Computed values

SnIrS in No. 14, n-type carriers by r2SCAN+SOC (remark: The undoped crystal's own electrons and holes change the coefficient by 10 μV/K or more up to 10¹⁹ per cm³ at 600 K and up to 10²⁰ at 900 K, and the second set's often at heavier doping and lower temperature too. Those values, of which some even have their sign reversed, hang on the gap, and on giving electrons and holes the same relaxation time. r2SCAN usually makes a gap too narrow. HSE06 gives these bands a gap of 0.70 eV) -> Seebeck coefficient (1e+18 cm⁻³ doping, 300 K) -502 uV/K, Seebeck coefficient (1e+19 cm⁻³ doping, 300 K) -317 uV/K, Seebeck coefficient (1e+20 cm⁻³ doping, 300 K) -167 uV/K, Seebeck coefficient (1e+21 cm⁻³ doping, 300 K) -61 uV/K
spinel MgSc2Se4 in Fd-3m, holes by r2SCAN+SOC -> Seebeck coefficient (1e+18 cm⁻³ doping, 300 K) 511 uV/K, Seebeck coefficient (1e+19 cm⁻³ doping, 300 K) 315 uV/K, Seebeck coefficient (1e+20 cm⁻³ doping, 300 K) 138 uV/K, Seebeck coefficient (1e+21 cm⁻³ doping, 300 K) 40 uV/K
TaO(PO4) in Pnma, holes by r2SCAN+SOC -> Seebeck coefficient (1e+18 cm⁻³ doping, 300 K) 706 uV/K, Seebeck coefficient (1e+19 cm⁻³ doping, 300 K) 508 uV/K, Seebeck coefficient (1e+20 cm⁻³ doping, 300 K) 310 uV/K, Seebeck coefficient (1e+21 cm⁻³ doping, 300 K) 112 uV/K
Ag$_{2}$SnSe$_{2}$S in No. 36, n-type carriers by HSE06+SOC -> Seebeck coefficient (1e+18 cm⁻³ doping, 300 K) -224 uV/K, Seebeck coefficient (1e+19 cm⁻³ doping, 300 K) -79 uV/K, Seebeck coefficient (1e+20 cm⁻³ doping, 300 K) -23 uV/K
defect chalcopyrite CdAl$_{2}$Se$_{4}$ in No. 82, n-type carriers by r2SCAN+SOC -> Seebeck coefficient (1e+18 cm⁻³ doping, 300 K) -302 uV/K, Seebeck coefficient (1e+19 cm⁻³ doping, 300 K) -128 uV/K, Seebeck coefficient (1e+20 cm⁻³ doping, 300 K) -34 uV/K
BaAg$_{2}$SiSeS$_{3}$ in No. 1, n-type carriers by HSE06+SOC -> Seebeck coefficient (1e+18 cm⁻³ doping, 300 K) -328 uV/K, Seebeck coefficient (1e+19 cm⁻³ doping, 300 K) -148 uV/K, Seebeck coefficient (1e+20 cm⁻³ doping, 300 K) -45 uV/K
apatite-type Ba$_{2}$La$_{3}$Si$_{3}$O$_{12}$F, hole carriers by r2SCAN+SOC (remark: The holes are so heavy that they may hop rather than move in bands, which the calculation assumes) -> Seebeck coefficient (1e+18 cm⁻³ doping, 300 K) 658 uV/K, Seebeck coefficient (1e+19 cm⁻³ doping, 300 K) 460 uV/K, Seebeck coefficient (1e+20 cm⁻³ doping, 300 K) 264 uV/K, Seebeck coefficient (1e+21 cm⁻³ doping, 300 K) 92 uV/K
Cd$_{2}$Si$_{2}$As$_{3}$P in No. 5, n-type carriers by r2SCAN+SOC -> Seebeck coefficient (1e+18 cm⁻³ doping, 300 K) -273 uV/K, Seebeck coefficient (1e+19 cm⁻³ doping, 300 K) -141 uV/K, Seebeck coefficient (1e+20 cm⁻³ doping, 300 K) -86 uV/K, Seebeck coefficient (1e+21 cm⁻³ doping, 300 K) -46 uV/K
PbLa$_{3}$VO$_{8}$ in No. 63, n-type carriers by HSE06+SOC -> Seebeck coefficient (1e+18 cm⁻³ doping, 300 K) -730 uV/K, Seebeck coefficient (1e+19 cm⁻³ doping, 300 K) -532 uV/K, Seebeck coefficient (1e+20 cm⁻³ doping, 300 K) -335 uV/K, Seebeck coefficient (1e+21 cm⁻³ doping, 300 K) -148 uV/K
rock salt SrSe, hole carriers by r2SCAN+SOC -> Seebeck coefficient (1e+18 cm⁻³ doping, 300 K) 503 uV/K, Seebeck coefficient (1e+19 cm⁻³ doping, 300 K) 307 uV/K, Seebeck coefficient (1e+20 cm⁻³ doping, 300 K) 132 uV/K, Seebeck coefficient (1e+21 cm⁻³ doping, 300 K) 40 uV/K
PrCuSn in P63/mmc, electrons by HSE06 hybrid DFT -> Seebeck coefficient (1e+18 cm⁻³ doping, 300 K) -7 uV/K, Seebeck coefficient (1e+19 cm⁻³ doping, 300 K) -7 uV/K, Seebeck coefficient (1e+20 cm⁻³ doping, 300 K) -7 uV/K, Seebeck coefficient (1e+21 cm⁻³ doping, 300 K) -10 uV/K
KSrAsO4·8H2O in I41md, holes by HSE06+SOC (remark: The holes are so heavy that they may hop rather than move in bands, which the calculation assumes) -> Seebeck coefficient (1e+18 cm⁻³ doping, 300 K) 746 uV/K, Seebeck coefficient (1e+19 cm⁻³ doping, 300 K) 548 uV/K, Seebeck coefficient (1e+20 cm⁻³ doping, 300 K) 350 uV/K, Seebeck coefficient (1e+21 cm⁻³ doping, 300 K) 156 uV/K
W2MoS6 in P3m1, holes by r2SCAN+SOC (remark: The undoped crystal's own electrons and holes change the coefficient by 10 μV/K or more up to 10¹⁸ per cm³ at 900 K, and the second set's often at heavier doping and lower temperature too. Those values hang on the gap, and on giving electrons and holes the same relaxation time. r2SCAN usually makes a gap too narrow. HSE06 gives these bands a gap of 1.35 eV) -> Seebeck coefficient (1e+18 cm⁻³ doping, 300 K) 463 uV/K, Seebeck coefficient (1e+19 cm⁻³ doping, 300 K) 267 uV/K, Seebeck coefficient (1e+20 cm⁻³ doping, 300 K) 94 uV/K, Seebeck coefficient (1e+21 cm⁻³ doping, 300 K) 36 uV/K
I-Cu$_{2}$WS$_{4}$ in No. 121, hole carriers by HSE06+SOC -> Seebeck coefficient (1e+18 cm⁻³ doping, 300 K) 567 uV/K, Seebeck coefficient (1e+19 cm⁻³ doping, 300 K) 371 uV/K, Seebeck coefficient (1e+20 cm⁻³ doping, 300 K) 192 uV/K, Seebeck coefficient (1e+21 cm⁻³ doping, 300 K) 81 uV/K
RbCuC$_{2}$ in No. 131, n-type carriers by r2SCAN+SOC -> Seebeck coefficient (1e+18 cm⁻³ doping, 300 K) -392 uV/K, Seebeck coefficient (1e+19 cm⁻³ doping, 300 K) -205 uV/K, Seebeck coefficient (1e+20 cm⁻³ doping, 300 K) -110 uV/K, Seebeck coefficient (1e+21 cm⁻³ doping, 300 K) -43 uV/K
monoclinic Cu$_{2}$SiS$_{3}$, hole carriers by r2SCAN+SOC -> Seebeck coefficient (1e+18 cm⁻³ doping, 300 K) 631 uV/K, Seebeck coefficient (1e+19 cm⁻³ doping, 300 K) 434 uV/K, Seebeck coefficient (1e+20 cm⁻³ doping, 300 K) 247 uV/K, Seebeck coefficient (1e+21 cm⁻³ doping, 300 K) 97 uV/K
matlockite (PbClF) in No. 129, hole carriers by HSE06+SOC -> Seebeck coefficient (1e+18 cm⁻³ doping, 300 K) 682 uV/K, Seebeck coefficient (1e+19 cm⁻³ doping, 300 K) 484 uV/K, Seebeck coefficient (1e+20 cm⁻³ doping, 300 K) 287 uV/K, Seebeck coefficient (1e+21 cm⁻³ doping, 300 K) 105 uV/K
BaAg$_{2}$SnS$_{4}$ in No. 23, hole carriers by HSE06+SOC -> Seebeck coefficient (1e+18 cm⁻³ doping, 300 K) 397 uV/K, Seebeck coefficient (1e+19 cm⁻³ doping, 300 K) 207 uV/K, Seebeck coefficient (1e+20 cm⁻³ doping, 300 K) 66 uV/K
Sr$_{3}$SnTe$_{4}$ in No. 123, n-type carriers by r2SCAN+SOC (remark: The undoped crystal's own electrons and holes change the coefficient by 10 μV/K or more up to 10¹⁸ per cm³ at 900 K, and the second set's often at heavier doping and lower temperature too. Those values hang on the gap, and on giving electrons and holes the same relaxation time. r2SCAN usually makes a gap too narrow. HSE06 gives these bands a gap of 1.06 eV) -> Seebeck coefficient (1e+18 cm⁻³ doping, 300 K) -406 uV/K, Seebeck coefficient (1e+19 cm⁻³ doping, 300 K) -214 uV/K, Seebeck coefficient (1e+20 cm⁻³ doping, 300 K) -72 uV/K, Seebeck coefficient (1e+21 cm⁻³ doping, 300 K) -42 uV/K
CsAuCl$_{4}$ in No. 15, hole carriers by r2SCAN+SOC -> Seebeck coefficient (1e+18 cm⁻³ doping, 300 K) 714 uV/K, Seebeck coefficient (1e+19 cm⁻³ doping, 300 K) 516 uV/K, Seebeck coefficient (1e+20 cm⁻³ doping, 300 K) 319 uV/K, Seebeck coefficient (1e+21 cm⁻³ doping, 300 K) 132 uV/K
Ba$_{2}$TbNbO$_{6}$ in No. 87, n-type carriers by HSE06 hybrid DFT -> Seebeck coefficient (1e+18 cm⁻³ doping, 300 K) -651 uV/K, Seebeck coefficient (1e+19 cm⁻³ doping, 300 K) -453 uV/K, Seebeck coefficient (1e+20 cm⁻³ doping, 300 K) -256 uV/K, Seebeck coefficient (1e+21 cm⁻³ doping, 300 K) -85 uV/K
BaTiV$_{2}$O$_{8}$ in No. 12, n-type carriers by r2SCAN+SOC -> Seebeck coefficient (1e+18 cm⁻³ doping, 300 K) -552 uV/K, Seebeck coefficient (1e+19 cm⁻³ doping, 300 K) -356 uV/K, Seebeck coefficient (1e+20 cm⁻³ doping, 300 K) -172 uV/K, Seebeck coefficient (1e+21 cm⁻³ doping, 300 K) -34 uV/K
tetragonal β-Bi$_{2}$O$_{3}$, hole carriers by r2SCAN+SOC (remark: The holes are so heavy that they may hop rather than move in bands, which the calculation assumes) -> Seebeck coefficient (1e+18 cm⁻³ doping, 300 K) 743 uV/K, Seebeck coefficient (1e+19 cm⁻³ doping, 300 K) 545 uV/K, Seebeck coefficient (1e+20 cm⁻³ doping, 300 K) 349 uV/K, Seebeck coefficient (1e+21 cm⁻³ doping, 300 K) 169 uV/K
Sn$_{3}$SeS$_{2}$ in No. 164, hole carriers by HSE06+SOC -> Seebeck coefficient (1e+19 cm⁻³ doping, 300 K) 234 uV/K, Seebeck coefficient (1e+20 cm⁻³ doping, 300 K) 73 uV/K, Seebeck coefficient (1e+21 cm⁻³ doping, 300 K) 35 uV/K